Simulation summary

formula; symmetry; theory; result
intermetallic LaCu₄Ga; Cmmm; DFT-r2SCAN; "volume of the unit cell (Z = 2) 193.3 Å³; volume per atom 16.11 Å³"
Mg₃ZnO₄ (magnesium zinc oxide); Pm-3m; DFT-PBEsol; "volume of the unit cell 75.80 Å³; number of formula units Z 1"
B1 rubidium chloride; -; DFT-PBE; "volume of the unit cell 300.5 Å³; number of atoms in the cell 8"
Sr2MgBi2; Cmc21; DFT-PBEsol; "volume of the unit cell 692.5 Å³; number of atoms in the cell 20; volume per atom 34.62 Å³"